* intermetallic CuInGa [P4/nmm]: r2SCAN energy above hull (E_hull) 29 meV atom⁻¹, cohesive energy per atom 3.10 eV per atom, density of states at the Fermi level 0.31 per eV per atom, unrenormalised electronic heat capacity coefficient 2.16 mJ/(mol K²), ρ 7.48 g/cc
* intermetallic YPdGa2Al4 [P4/mmm]: r2SCAN energy above hull (E_hull) 0.0 meV atom⁻¹, cohesive energy per atom 4.12 eV per atom, density of states at the Fermi level 0.18 per eV per atom, unrenormalised electronic heat capacity coefficient 3.36 mJ/(mol K²), ρ 5.08 g/cc
* intermetallic Ba2PdAu [P21/m]: r2SCAN energy above hull (E_hull) 0.0 meV atom⁻¹, cohesive energy per atom 3.59 eV per atom, density of states at the Fermi level 0.61 per eV per atom, unrenormalised electronic heat capacity coefficient 5.76 mJ/(mol K²), ρ 7.43 g/cc, formation energy with SOC -0.687 eV per atom
* intermetallic TiTaW6 [P4/mmm]: r2SCAN energy above hull (E_hull) 28 meV atom⁻¹, cohesive energy per atom 7.63 eV per atom, density of states at the Fermi level 0.53 per eV per atom, unrenormalised electronic heat capacity coefficient 9.92 mJ/(mol K²), ρ 17.24 g/cc, formation energy with SOC -0.063 eV per atom
* rhombohedral Y2Fe17 [R-3m]: r2SCAN energy above hull (E_hull) 12 meV atom⁻¹, cohesive energy per atom 4.61 eV per atom, density of states at the Fermi level 0.49 per eV per atom, unrenormalised electronic heat capacity coefficient 21.8 mJ/(mol K²), ρ 7.16 g/cc [measured: Y2Fe17 (Th2Ni17 type, P63/mmc): density 7.266 g/cm³ (X-ray density)]
* K2MnCrN4 (potassium manganese chromium nitride) [C2]: r2SCAN energy above hull (E_hull) 42 meV atom⁻¹, cohesive energy per atom 3.89 eV per atom, density of states at the Fermi level 0.21 per eV per atom, unrenormalised electronic heat capacity coefficient 3.84 mJ/(mol K²), ρ 3.28 g/cc
* HfVRh6 [P4/mmm]: r2SCAN energy above hull (E_hull) 12 meV atom⁻¹, cohesive energy per atom 6.05 eV per atom, density of states at the Fermi level 0.60 per eV per atom, unrenormalised electronic heat capacity coefficient 11.20 mJ/(mol K²), ρ 12.35 g/cc, formation energy with SOC -0.589 eV per atom
* intermetallic LaCu2Al5 [Immm]: r2SCAN energy above hull (E_hull) 0.0 meV atom⁻¹, cohesive energy per atom 4.13 eV per atom, density of states at the Fermi level 0.29 per eV per atom, unrenormalised electronic heat capacity coefficient 5.52 mJ/(mol K²), ρ 4.75 g/cc
* Y3Zn2Si3 (yttrium zinc silicide) [Cmcm]: r2SCAN energy above hull (E_hull) 88 meV atom⁻¹, cohesive energy per atom 4.35 eV per atom, density of states at the Fermi level 0.48 per eV per atom, unrenormalised electronic heat capacity coefficient 9.04 mJ/(mol K²), ρ 4.94 g/cc
* intermetallic Zr7Co2Au2 [Imm2]: r2SCAN energy above hull (E_hull) 83 meV atom⁻¹, cohesive energy per atom 5.40 eV per atom, density of states at the Fermi level 0.78 per eV per atom, unrenormalised electronic heat capacity coefficient 20.4 mJ/(mol K²), ρ 8.64 g/cc, formation energy with SOC -0.310 eV per atom
* MgTiCu2 [Fm-3m]: r2SCAN energy above hull (E_hull) 45 meV atom⁻¹, cohesive energy per atom 3.63 eV per atom, density of states at the Fermi level 0.50 per eV per atom, unrenormalised electronic heat capacity coefficient 4.68 mJ/(mol K²), ρ 5.76 g/cc
* intermetallic Pd5Cu4Ga [P4/mmm]: r2SCAN energy above hull (E_hull) 43 meV atom⁻¹, cohesive energy per atom 4.16 eV per atom, density of states at the Fermi level 0.25 per eV per atom, unrenormalised electronic heat capacity coefficient 5.8 mJ/(mol K²), ρ 10.6 g/cc